Simulation summary

Compound  Space group  System  Functional  Remark  Result
NaEr(PO4)F  No. 12  -  HSE  4f levels left out  computed energy band gap 7.5 eV
Nb5MoSb2  P42/mcm  -  r²SCAN  -  theoretical density 9.26 g/cm³; energy relative to competing phases 11 meV per atom; atomization energy per atom 5.67 eV atom⁻¹; total DOS at the Fermi energy 0.36 per eV per atom
amorphous Hf25Si4.3Ge4O66.7  -  -  r2SCAN with HSE06's shift  a learned potential made the glass  computed band gap energy by the Tauc method 5.531 eV; n(633 nm) 1.961
SrSn(AsO4)2  No. 147  -  r²SCAN  -  atomic volume 14 Å3/atom
La2TaIr4Ge3  No. 115  -  r²SCAN  -  atomic volume 19 Å3/atom
In2MoO6  No. 136  -  r2SCAN + spin-orbit coupling  The undoped crystal's own electrons and holes change the coefficient by 10 μV/K or more up to 10¹⁸ per cm³ at 900 K, and the second set's often at heavier doping and lower temperature too. Those values hang on the gap, and on giving electrons and holes the same relaxation time. r2SCAN usually makes a gap too narrow. HSE06 gives these bands a gap of 2.32 eV  electrical conductivity per relaxation time σ/τ of the undoped material at 900 K 0.0017 ×10¹⁸ per Ω m s
CsNaSnBr6  P312  -  r2SCAN+rVV10  -  magnitude of the Na quadrupole coupling constant 0.658 MHz; position of the highest-frequency peak in the sodium NQR spectrum 0.329 MHz; zz component of the Sn electric-field-gradient tensor in its principal axis system -0.45 ×10²¹ V/m²; η of the EFG at Sn 0.00; zz component of the Br electric-field-gradient tensor in its principal axis system 38.8 ×10²¹ V/m²; η of the EFG at Br 0.14
NaGa2Br3  No. 139  -  r2SCAN+rVV10  -  magnitude of the Ga quadrupole coupling constant 4.46 MHz; position of the highest-frequency peak in the gallium NQR spectrum 2.23 MHz
CsPbBiI6  No. 149  -  r2SCAN shifted to the HSE06 gap + spin-orbit coupling  -  long-wavelength index of refraction 2.28; high-frequency relative permittivity 5.19; refractive index n (λ = 589 nm) 2.63; long-wavelength birefringence 0.029; Δn(589 nm) 0.118; E_onset (direct absorption, α = 1/μm) 2.32 eV
junction between Cd0.5Zn0.5Se and Hg0.25Cd0.625Mg0.125S, strained to Zn0.75Cd0.25Se (001)  -  -  HSE06 + spin-orbit coupling  -  conduction band offset (Hg0.25Cd0.625Mg0.125S relative to Cd0.5Zn0.5Se) -0.434 eV; valence band offset (Cd0.5Zn0.5Se relative to Hg0.25Cd0.625Mg0.125S) 0.514 eV; computed E_g(Cd0.5Zn0.5Se) 1.73 eV; computed E_g(Hg0.25Cd0.625Mg0.125S) 1.81 eV
RbO2F2  No. 12  (010) surface plane, 4.4 Å film  v2-sregTM  doubtful: the cells may differ in a second way, such as a distortion that only some of them made, so their differences needn't come from the stated change  work function 5.7 eV
BiScO4  No. 65  Cl incorporated on the O sublattice (ClO), site 4g at 0.31 0 0, in equilibrium with the phases into which the crystal would decompose  r2SCAN with HSE06 band edges  further charges may be stable  charge-state 0 formation energy (E_F at the VB maximum) 3.30 eV